We ran mBEEF on Ta6WPd intermetallic (I4/mmm, tetragonal) and found that its unit cell volume is 267.0 Å³, its number of formula units Z is 2 and its volume per atom is 16.69 Å³.

When zinc-blende indium(III) phosphide is calculated with B3LYP, the unit cell volume (Z = 4) is 214.6 Å³.

When MgSiO3 (Cm) is calculated with rigid-ion Morse (force field) (remark: doubtful: it relaxed to a cell whose proportions differ from the given one's by over 8%), the unit cell volume (Z = 4) is 202.0 Å³.

We ran PBE+D3(BJ) on SeSn2Te3 (P3m1, trigonal) and found that its unit cell volume is 176.6 Å³ and its number of formula units Z is 1.

When rhombohedral sulphur is calculated with r²SCAN0, the unit cell volume (hexagonal axes) is 464.4 Å³, the number of atoms in the cell is 18 and the volume per atom is 25.80 Å³.

We ran DFT-r2SCAN on Ti6FeRh intermetallic (I4/mmm, tetragonal) and found that its unit cell volume is 249.6 Å³, its number of atoms in the cell is 16 and its volume per atom is 15.60 Å³.

We ran DFT-PBEsol on cesium potassium selenide (CsKSe) (P4/nmm, tetragonal) and found that its unit cell volume (6 atoms) is 231.0 Å³.

When In2AlBi3 intermetallic (P3m1, trigonal) is calculated with PET-MAD-S 1.6 (machine-learned potential), the unit cell volume (Z = 1) is 217.3 Å³ and the volume per atom is 36.22 Å³.

When HfZr2TiO8 (P-4m2) is calculated with DFT-PBEsol, the unit cell volume is 128.1 Å³ and the number of formula units Z is 1.

We ran r²SCAN+rVV10 on Bi4CuIr7Se11Sn (R3, rhombohedral) and found that its unit cell volume (hexagonal axes) is 1441 Å³ and its number of formula units Z is 3.

We ran DFT-PBEsol on cesium rubidium cobalt oxide (CsRb2CoO4) (I-4m2, tetragonal) and found that its unit cell volume is 320.8 Å³ and its number of formula units Z is 2.

We ran DFT-r2SCAN on yttrium iron carbide (YFeC) (Pnma, orthorhombic) and found that its unit cell volume is 178.1 Å³ and its number of atoms in the cell is 12.

When CmBO3 (Pna21, orthorhombic) is calculated with r²SCAN+rVV10, the unit cell volume (20 atoms) is 227.0 Å³ and the volume per atom is 11.35 Å³.

When HLiNb2O4 (R-3m, rhombohedral) is calculated with rev-vdW-DF2, the unit cell volume (hexagonal axes, Z = 3) is 226.6 Å³ and the volume per atom is 9.440 Å³.

We ran DFT-PBEsol on CGe6Si (P3m1, trigonal) and found that its unit cell volume (Z = 1) is 157.1 Å³.

We ran DFT-PBEsol on zirconium nickel germanide (ZrNiGe2) (P4/nmm, tetragonal) and found that its unit cell volume (Z = 2) is 126.2 Å³.

When Fe3Pt5 (Pm) is calculated with DFT-PBEsol, the unit cell volume is 111.5 Å³ and the number of formula units Z is 1.

We ran DFT-r2SCAN on lutetium osmium iodide (Lu2Os2I) (P-6m2, hexagonal) and found that its unit cell volume is 129.8 Å³ and its number of formula units Z is 1.

When strontium rhodium oxide (Sr3RhO6) (R-3, rhombohedral) is calculated with DFT-r2SCAN, the unit cell volume (hexagonal axes, 60 atoms) is 948.6 Å³.

When calcium gallium tin hydride (CaGaSnH) (P3m1, trigonal) is calculated with DFT-PBE, the unit cell volume is 82.65 Å³, the number of atoms in the cell is 4 and the volume per atom is 20.66 Å³.

When Rb31Ga(BF4)2Br24Cl6 (Cmm2) is calculated with r²SCAN+rVV10, the unit cell volume (Z = 2) is 5026 Å³.

We ran DFT-r2SCAN on Ti3WRh2 (P-3m1) and found that its unit cell volume is 89.58 Å³, its number of atoms in the cell is 6 and its volume per atom is 14.93 Å³.

We ran r²SCAN+rVV10 on KGa2I3Br4 (P1) and found that its unit cell volume is 361.0 Å³ and its number of formula units Z is 1.

We ran MACE-MPA-0+D3(BJ) (machine-learned potential) on Ga5P2As3 (R3m) and found that its unit cell volume (hexagonal axes) is 653.4 Å³ and its number of atoms in the cell is 30.